{"compound": "Cr2Ga", "space_group": "I4/mmm", "method": "r2SCAN meta-GGA", "unit cell volume [Å³]": 81.42, "number of formula units Z": 2, "volume per atom [Å³]": 13.57}
{"compound": "In", "space_group": "Im-3m", "method": "PET-OMat-S (machine-learned potential)", "cell volume [Å³]": 55.31, "number of atoms in the cell": 2}